r2SCAN + SOC predicts that hole carriers in ordered Sn0.25Ge0.5Si0.25 (No. 122) (remark: The undoped crystal's own electrons and holes change the coefficient by 10 μV/K or more up to 10¹⁸ per cm³ at 600 K and up to 10¹⁹ at 900 K, and the second set's often at heavier doping and lower temperature too. Those values, of which some even have their sign reversed, hang on the gap, and on giving electrons and holes the same relaxation time. r2SCAN usually makes a gap too narrow. HSE06 gives these bands a gap of 0.92 eV) has a S at carrier concentration 1e+18 cm⁻³ and T = 300 K of 395 μV/K, a S at carrier concentration 1e+19 cm⁻³ and T = 300 K of 211 μV/K, a S at carrier concentration 1e+20 cm⁻³ and T = 300 K of 84 μV/K and a S at carrier concentration 1e+21 cm⁻³ and T = 300 K of 31 μV/K.

HSE06 + SOC gives n-type conduction in Ba2PdO3 (No. 71) a S at carrier concentration 1e+18 cm⁻³ and T = 300 K of -522 μV/K, a S at carrier concentration 1e+19 cm⁻³ and T = 300 K of -327 μV/K, a S at carrier concentration 1e+20 cm⁻³ and T = 300 K of -151 μV/K and a S at carrier concentration 1e+21 cm⁻³ and T = 300 K of -45 μV/K.

r2SCAN + SOC predicts that hole carriers in ordered Mg0.5Zn0.5Te (No. 31) has a S at carrier concentration 1e+18 cm⁻³ and T = 300 K of 483 μV/K, a S at carrier concentration 1e+19 cm⁻³ and T = 300 K of 292 μV/K, a S at carrier concentration 1e+20 cm⁻³ and T = 300 K of 130 μV/K and a S at carrier concentration 1e+21 cm⁻³ and T = 300 K of 34 μV/K.

r2SCAN + SOC gives n-type conduction in LaOSe (No. 64) (remark: The undoped crystal's own electrons and holes change the coefficient by 10 μV/K or more up to 10¹⁹ per cm³ at 900 K, and the second set's often at heavier doping and lower temperature too. Those values hang on the gap, and on giving electrons and holes the same relaxation time. r2SCAN usually makes a gap too narrow. HSE06 gives these bands a gap of 1.38 eV) a S at carrier concentration 1e+18 cm⁻³ and T = 300 K of -708 μV/K, a S at carrier concentration 1e+19 cm⁻³ and T = 300 K of -510 μV/K, a S at carrier concentration 1e+20 cm⁻³ and T = 300 K of -314 μV/K and a S at carrier concentration 1e+21 cm⁻³ and T = 300 K of -125 μV/K.